Calculated properties

We ran r2SCAN+rVV10 on monoclinic sodium thallium palladium bromide Na$_{3}$Tl$_{3}$PdBr$_{8}$ in C2/m and found that its shortest Pd–Br distance is 2.46 Å, its shortest Na–Br distance is 2.89 Å and its shortest Tl–Br distance is 3.24 Å.

We ran DFT (r2SCAN) on TiRhIrGe in I-4m2 and found that its shortest Rh–Ge distance is 2.68 Å, its shortest Ti–Ir distance is 2.68 Å and its shortest Ti–Rh distance is 2.68 Å.

When orthorhombic calcium platinum phosphide Ca$_{3}$PtP$_{2}$ in Pnma is calculated with DFT (r2SCAN), the shortest Pt–P distance is 2.50 Å and the shortest Ca–Pt distance is 2.88 Å.

When o-lithium tetrahydroborate is calculated with DFT (r2SCAN), the shortest B–H distance is 1.22 Å and the shortest Li–H distance is 1.97 Å.

We ran DFT (r2SCAN) on Ba3Mg8Ag3 in Immm and found that its shortest Mg–Ag distance is 2.82 Å, its shortest Ba–Ag distance is 3.50 Å and its shortest Ba–Mg distance is 3.53 Å.

When rhombohedral mercury indium neptunium bromide HgIn$_{2}$NpBr$_{6}$ in R3 is calculated with r2SCAN+U, the shortest Np–Br distance is 2.77 Å, the shortest In–Br distance is 3.26 Å and the shortest Hg–In distance is 3.42 Å.

We ran DFT (r2SCAN) on InO(OH) in Pmn21 and found that its shortest O–H distance is 1.02 Å and its shortest In–O distance is 2.13 Å.

We ran DFT (r2SCAN) on hexagonal La$_{3}$AgGeS$_{7}$ in P6$_{3}$ and found that its shortest Ge–S distance is 2.18 Å, its shortest Ag–S distance is 2.45 Å and its shortest La–S distance is 2.93 Å.

When tetragonal Hf-Au-Ga compound Hf$_{2}$AuGa$_{2}$ in P4/mbm is calculated with DFT (r2SCAN), the NN Ga–Ga separation is 2.47 Å, the shortest Au–Ga distance is 2.56 Å and the shortest Hf–Ga distance is 2.79 Å.

When TiPt12Zn3 in P4/mmm is calculated with DFT (r2SCAN), the shortest Pt–Zn distance is 2.73 Å, the NN Pt–Pt separation is 2.74 Å and the shortest Ti–Pt distance is 2.74 Å.

When Ni2IrSe6 in C2/m is calculated with r2SCAN+rVV10, the shortest Ni–Se distance is 2.37 Å and the shortest Ir–Se distance is 2.47 Å.

When monoclinic MgGa$_{2}$Te$_{2}$Se$_{2}$ in C2 is calculated with r2SCAN+rVV10, the shortest Ga–Se distance is 2.43 Å, the shortest Mg–Se distance is 2.59 Å and the shortest Ga–Te distance is 2.61 Å.

We ran DFT (r2SCAN) on rhombohedral Ta-Fe-Co compound Ta$_{2}$Fe$_{3}$Co in R$\bar{3}$m and found that its NN Fe–Fe separation is 2.39 Å, its shortest Fe–Co distance is 2.43 Å and its shortest Ta–Co distance is 2.80 Å.

We ran DFT (r2SCAN) on rhombohedral La-Rh-Ag compound La$_{2}$RhAg in R3m and found that its shortest La–Rh distance is 2.87 Å and its shortest La–Ag distance is 3.25 Å.

When Cs5SbSe4Br2 in Amm2 is calculated with r2SCAN+rVV10, the shortest Sb–Se distance is 2.48 Å, the shortest Cs–Se distance is 3.52 Å and the shortest Cs–Br distance is 3.55 Å.

We ran DFT (r2SCAN) on cubic barium indium iridium oxide Ba$_{2}$InIrO$_{6}$ in Fm$\bar{3}$m and found that its shortest Ir–O distance is 1.97 Å, its shortest In–O distance is 2.14 Å and its shortest Ba–O distance is 2.91 Å.